First-principles data

| formula | space group | method | result |
|---|---|---|---|
| C$_{12}$H$_{6}$MnN$_{2}$O$_{4}$ | #15 | r2SCAN+rVV10 | mean phonon frequency (Mn) 181 cm-1; mean phonon frequency (C) 895 cm-1; mean phonon frequency (O) 490 cm-1; mean phonon frequency (N) 723 cm-1; mean phonon frequency (H) 1669 cm-1 |
| NaAlTi$_{3}$O$_{8}$ | #8 | r²SCAN | lattice thermal conductivity along a at 300 K by the Boltzmann equation in r2SCAN 4.74 W/(m K); lattice thermal conductivity along b at 300 K by the Boltzmann equation in r2SCAN 6.30 W/(m K); lattice thermal conductivity along c at 300 K by the Boltzmann equation in r2SCAN 4.75 W/(m K); free path beyond which half of the heat is carried at 300 K by the Boltzmann equation in r2SCAN 21.0 nm; mean lattice thermal conductivity with one isotope of each element at 300 K by the Boltzmann equation in r2SCAN 5.27 W/(m K); share of the heat-carrying phonons' scattering that is by four-phonon collisions at 300 K by the Boltzmann equation in r2SCAN 10.8 % |